DFT results

[r2SCAN meta-GGA] ZnCaGe in P-6m2, hexagonal: phonon energy below which half of the resistivity at 77 K lies = 9.3 meV
[r2SCAN meta-GGA] YbIn2 in P63/mmc: phonon energy below which half of the resistivity at 77 K lies = 8.9 meV